Within HSE, Sr2NbWN5 [Cmc21] is found to have an electronic contribution to the dielectric constant of 5.88, a refractive index (RI) of 2.42, a birefringence of 0.509, a normal-incidence reflectivity from ε∞ of 0.173 and an electronic polarizability of 20.1 Å³ per formula unit.